Simulation summary

Q: What does LDA give for CrRu₄NbN₆ (P3̄m1) (remark: another spin order may be lower)?
A: The total magnetic moment is 1.2 μB/formula unit.

Q: What does r2SCAN give for NdVGe₃ (P6₃/mmc) (remark: 4f moments left out)?
A: The total magnetic moment is 0.00 μB/formula unit.